At the r²SCAN level, the silver/cadmium selenide (000-1) contact shows an interface energy of 0.552 J/m².

According to r²SCAN, the ScIn₃/germanium (001) contact has an interface energy of 0.59 J/m².

At the r²SCAN level, PtTe on β-Ga2O3(001) shows an interface energy of 1.61 J/m².

At the r²SCAN level, the ScNiGa₂/gallium arsenide (110) contact shows an interface energy of 0.24 J/m².

According to r²SCAN, the Zr₂Pd/indium phosphide (001) contact has an interface energy of -0.93 J/m².

At the r²SCAN level, the rhodium monoarsenide/aluminum nitride (10-10) contact shows an interface energy of 2.22 J/m².

At the r²SCAN level, the titanium carbide/indium phosphide (110) contact shows an interface energy of 0.57 J/m².

At the r²SCAN level, the Pt₂Ge/silicon (001) contact shows an interface energy of -0.79 J/m².

At the r²SCAN level, Ni5Ga3 on diamond(110) shows an interface energy of 4.20 J/m².

At the r²SCAN level, the dysprosium/AlGaSb₂ (001) contact shows an interface energy of -2.56 J/m².

At the r²SCAN level, the ZrPt₃/aluminum arsenide (001) contact shows an interface energy of 0.38 J/m².

According to r²SCAN, the Ag/Re interface has an interface energy of 1.594 J/m² and a work of separation of 2.071 J/m².

According to r²SCAN, the titanium/Cd₂SeTe (001) contact has an interface energy of -0.764 J/m².

According to r²SCAN, Zr2Rh on AlN(000-1) has an interface energy of 1.47 J/m².

According to r²SCAN, the AuSn/cadmium telluride (001) contact has an interface energy of 0.59 J/m².

At the r²SCAN level, the Sc₅Sn₃/Ga₂AsSb (001) contact shows an interface energy of -0.52 J/m².

According to r²SCAN, the nickel antimonide/gallium nitride (10-10) contact has an interface energy of 1.72 J/m².

At the r²SCAN level, ZrC on 6H-SiC(000-1) shows an interface energy of 1.87 J/m².

At the r²SCAN level, the HfGa₂/Ga₂AsP (110) contact shows an interface energy of 1.03 J/m².

According to r²SCAN, the diplatinum silicide/silicon (110) contact, with B segregation has an interface energy of 0.73 J/m².

According to r²SCAN, the rhenium/diamond (111) contact has an interface energy of 3.71 J/m².

According to r²SCAN, the nickel arsenide/4H-SiC (0001) contact has an interface energy of 1.31 J/m².

According to r²SCAN, the Hf₃Si₂/indium phosphide (110) contact has an interface energy of 0.46 J/m².

At the r²SCAN level, the tantalum carbide/diamond (111) contact shows an interface energy of 3.83 J/m².